First-principles data

Ga$_2$InScN$_4$ (space group P4/mmm, tetragonal); AM05; density of states within about 0.2 eV of the Fermi level: 0.089 states/eV per atom
PdV$_2$Ti (space group Ama2, orthorhombic); DFT-r2SCAN; formation energy: -0.2 eV/atom
LaAlO3, W migration by the interstitial mechanism, rhombohedral, charge +2, unpaired electrons: 2; RPA+ on HSE06's orbitals (remark: If the spin changes on the way, to 0 unpaired electrons, the barrier in r2SCAN could be as low as 1.05 eV, or lower if opposite spins part; If the spin changes on the way, to 0 unpaired electrons, the barrier in HSE06 could be as low as 1.02 eV, or lower if opposite spins part; this method missed its lab check); migration barrier (along [1 2 -1]): 1.68 eV
IrNiYb$_2$O$_6$ (space group C2/m, monoclinic); r2SCAN+U; net magnetic moment: 0.1 μB/atom
Sn$_2$BaTe$_3$ (space group P$\bar{3}$m1, trigonal); r2SCAN+rVV10; rms displacement along one axis at 298 K (Ba): 0.111 Å; rms displacement along one axis at 298 K (Sn): 0.146 Å; rms displacement along one axis at 298 K (Te): 0.108 Å
BiSn$_4$In$_3$ (space group Pmn2$_1$, orthorhombic), recoil-free γ-ray resonance absorption by tin-119; DFT-r2SCAN; mean isomer shift against CaSnO3 or SnO2: 2.51 mm/s
(0 0 1)-oriented CrMoY$_2$Si$_2$C surface (space group Cm, monoclinic), outermost layer Si, subsurface Y and Cr and, on the other side, outermost layer Si, subsurface Y and Mo; DFT-r2SCAN; mean surface energy: 1.44 J/m²; mean tensile surface stress averaged over directions: 1.0 N/m
BaNiO2 (space group #63), V_{O} center, Δμ at the growth limit of lowest defect ΔH_f; r2SCAN with HSE06 band edges; formation energy with Fermi level in mid gap: 1.20 eV
WCrO$_4$ (space group C2/m, monoclinic); DFT-r2SCAN; largest atomic moment: 2.34 μB; magnetisation: 0.00 T; lead of parallel spins over the best other order: -38 meV per magnetic atom
CoGaO3 (space group R3c), no spin; r2SCAN+U; formation energy: -1.6 eV/atom
FeCoCuF$_6$ (space group P4$_2$nm, tetragonal); r2SCAN+U shifted to the HSE06 gap; refractive index at 589 nm (across c): 1.10; refractive index at 589 nm (along c): 0.76
(010)-oriented ScSi contact on (001)-oriented silicon, with indium substituted for silicon at the interface, sheet concentration of 1.69×10¹⁴ atoms/cm²; DFT-HSE06 (remark: a nearly equal site gives another shift; the Fermi level reaches a band edge; a lone dopant may differ; an idealized interface; the same calculation in r2SCAN failed its lab check); electron barrier: 0.09 eV; hole barrier: 1.06 eV
beta-MoGe2 (space group I4/mmm); DFT-r2SCAN; bulk modulus: 177 GPa
Sr2Pd3AuAs4 (space group P-4m2); DFT-r2SCAN; states at Fermi level with spin-orbit coupling: 0.33 per eV per atom
Ag$_2$BaF$_4$ (space group Pnma, orthorhombic); DFT-r2SCAN; density: 6.31 g/cm³; energy above competing phases: 72 meV/atom; cohesive energy: 4.00 eV/atom
AlPtNb$_6$ (space group Pm$\bar{3}$, cubic); DFT-r2SCAN; permittivity at 633 nm (ε1): -7.6; permittivity at 633 nm (ε2): 32